{"compound": "germanium diphosphide", "space_group": "Pbam, no. 55", "system": "vacant Ge site, Wyckoff position 4h (0.2, 0.77, 0.5)", "method": "r2SCAN+rVV10 with HSE06 band edges", "remark": "further charges may be stable", "full width at half maximum of the emission band at 300 K for hole capture at charge -1 [eV]": 0.23}
{"compound": "Ca4LaO(BO3)3", "space_group": "Cm", "system": "Ca vacancy, site 4b at 0.13 0.32 0.34", "method": "r2SCAN with HSE06 band edges", "remark": "further charges may be stable", "photoluminescence linewidth at 300 K for recombination of a conduction-band electron with the defect in charge state -1 [eV]": 0.77}
{"compound": "trigonal yttrium oxyfluoride", "system": "Ru at an interstitial site", "method": "DFT-HSE06", "full width at half maximum of the emission band at 300 K for hole capture at charge +1 [eV]": 0.77}
{"compound": "ScGa7N8", "space_group": "Cm", "system": "N vacancy, site 2a at 0.76 0 0.65", "method": "r2SCAN with HSE06 band edges", "remark": "further charges may be stable", "photoluminescence linewidth at 300 K for recombination of a conduction-band electron with the defect in charge state +2 [eV]": 0.52}
{"compound": "hexagonal cesium cadmium bromide", "system": "Cd interstitial", "method": "r2SCAN+rVV10 with HSE06 band edges", "remark": "further charges may be stable", "full width at half maximum of the emission band at 300 K for hole capture at charge +1 [eV]": 0.55}
{"compound": "calcium orthostannate", "space_group": "Pbam, no. 55", "system": "vacant O site, 4g site at (0.23, 0.05, 0)", "method": "DFT-HSE06", "remark": "further charges may be stable", "full width at half maximum of the emission band at 300 K for hole capture at charge +1 [eV]": 0.65}
{"compound": "AgBiCr2O8", "space_group": "I-4", "system": "interstitial Cr", "method": "r2SCAN with HSE06 band edges", "remark": "further charges may be stable; By its imaginary polar vibration the perfect crystal would distort at 0 K, and these numbers are for the undistorted form", "full width at half maximum of the emission band at 300 K for hole capture at charge +2 [eV]": 0.49}
{"compound": "Ba5Ta4O15", "space_group": "P-3m1", "system": "K on Ba's site, site 1a at 0 0 0", "method": "r2SCAN with HSE06 band edges", "remark": "further charges may be stable", "photoluminescence linewidth at 300 K for recombination of a conduction-band electron with the defect in charge state 0 [eV]": 0.69}
{"compound": "LiNbO3-type zinc metatitanate", "space_group": "R3c, no. 161", "system": "H at an interstitial site", "method": "r2SCAN with HSE06 band edges", "full width at half maximum of the emission band at 300 K for hole capture at charge 0 [eV]": 0.60}
{"compound": "α-magnesium orthogermanate", "system": "F-for-O substitution, 8d site (0.16, 0.52, 0.27)", "method": "r2SCAN with HSE06 band edges", "remark": "further charges may be stable", "full width at half maximum of the emission band at 300 K for hole capture at charge -1 [eV]": 0.76}
{"compound": "In2Ti2O7", "space_group": "C2/m, no. 12", "system": "In interstitial", "method": "r2SCAN with HSE06 band edges", "full width at half maximum of the emission band at 300 K for hole capture at charge +1 [eV]": 0.61}
{"compound": "ordered Cd0.5Zn0.5Se", "space_group": "R3m, no. 160", "system": "Se-on-Zn antisite", "method": "r2SCAN+rVV10 with HSE06 band edges", "photoluminescence linewidth at 300 K for recombination of a conduction-band electron with the defect in charge state +1 [eV]": 0.37}
{"compound": "ilmenite-type lithium niobate", "system": "vacant O site", "method": "r2SCAN with HSE06 band edges", "remark": "further charges may be stable", "full width at half maximum of the emission band at 300 K for hole capture at charge +1 [eV]": 0.74}
{"compound": "BaAlNbO5", "space_group": "C2/c, no. 15", "system": "Si-for-Al substitution", "method": "r2SCAN with HSE06 band edges", "remark": "further charges may be stable", "full width at half maximum of the emission band at 300 K for hole capture at charge 0 [eV]": 0.62}
{"compound": "wurtzite cadmium selenide", "system": "Se-on-Cd antisite", "method": "DD-RSH-CAM", "remark": "further charges may be stable", "photoluminescence linewidth at 300 K for recombination of a conduction-band electron with the defect in charge state +1 [eV]": 0.43}
{"compound": "Ca3Ge2As4", "space_group": "P2_1/c, no. 14", "system": "vacant Ge site, 4e site (0.21, 0.63, 0.03)", "method": "r2SCAN with HSE06 band edges", "remark": "further charges may be stable", "photoluminescence linewidth at 300 K for recombination of a conduction-band electron with the defect in charge state -2 [eV]": 0.26}
{"compound": "BaMgO2", "space_group": "Cmcm, no. 63", "system": "vacant Ba site", "method": "r2SCAN with HSE06 band edges", "remark": "further charges may be stable", "photoluminescence linewidth at 300 K for recombination of a conduction-band electron with the defect in charge state -1 [eV]": 0.57}
{"compound": "rock-salt strontium sulfide", "system": "vacant Sr site", "method": "r2SCAN+rVV10 with HSE06 band edges", "photoluminescence linewidth at 300 K for recombination of a conduction-band electron with the defect in charge state -1 [eV]": 0.40}
{"compound": "Ba2GeSb4S10", "space_group": "P4_2/mbc, no. 135", "system": "Eu-for-Sb substitution, Wyckoff position 8h (0.04, 0.84, 0)", "method": "r2SCAN+rVV10 with HSE06 band edges", "photoluminescence linewidth at 300 K for recombination of a conduction-band electron with the defect in charge state 0 [eV]": 0.34}
{"compound": "ordered Mg0.25Zn0.75O", "space_group": "Cm, no. 8", "system": "vacant Mg site", "method": "r2SCAN with HSE06 band edges", "remark": "further charges may be stable", "photoluminescence linewidth at 300 K for recombination of a conduction-band electron with the defect in charge state -1 [eV]": 0.52}
{"compound": "CaAg2O4", "space_group": "I4_1/a, no. 88", "system": "O interstitial", "method": "r2SCAN with HSE06 band edges", "photoluminescence linewidth at 300 K for recombination of a conduction-band electron with the defect in charge state +1 [eV]": 0.27}
{"compound": "Ca5Si2N6", "space_group": "C2/m, no. 12", "system": "vacant Si site, 4i site at (0.33, 0, 0.43)", "method": "r2SCAN with HSE06 band edges", "photoluminescence linewidth at 300 K for recombination of a conduction-band electron with the defect in charge state -3 [eV]": 0.46}
{"compound": "aluminum vanadate", "space_group": "I-4, no. 82", "system": "N-for-O substitution", "method": "r2SCAN with HSE06 band edges", "full width at half maximum of the emission band at 300 K for hole capture at charge -1 [eV]": 0.73}
{"compound": "21R-silicon carbide", "system": "Al-for-C substitution, 3a site at (0, 0, 0.27)", "method": "r2SCAN with HSE06 band edges", "remark": "further charges may be stable", "full width at half maximum of the emission band at 300 K for hole capture at charge -1 [eV]": 0.41}